Within DFT (r2SCAN), Mg$_2$Pd$_3$Cu$_3$ (Pmmm) is found to have an absorption of a small sphere in water (400 to 700 nm) of 20 μm²/μm³ and an absorption of a small sphere in water (700 to 1350 nm) of 4.3 μm²/μm³.